Simulation summary

TPSS predicts that GaAlN2 (space group Pmn21) has a cell volume V of 88.50 Å³ and a number of formula units Z of 2.